First-principles data

monoclinic Ti₃Pt₂Ga₄ (C2/m, #12) by DFT-r2SCAN -> DOS at EF 0.35 per eV per atom
monoclinic uranyl metaborate (UB₂O₆) (C2/c, #15) by r2SCAN+rVV10 -> occupation n_6d per U atom 1.6, U 6d-band center vs. VBM (occupied states) -2.97 eV, occupation n_5f per U atom 2.6, U 5f-band center vs. VBM (occupied states) -1.43 eV, occupation n_2p per B atom 1.1, B 2p-band center vs. VBM (occupied states) -5.02 eV
tetragonal FeRh₄Ga₅ (P4/mmm, #123) by r2SCAN + SOC -> local orbital moment on Fe for spin quantisation along the c axis 0.055 μB
orthorhombic Tl₂Pd₃(P₂O₇)₂ (Imma, #74) by DFT-r2SCAN -> ΔHf -1.7 eV/atom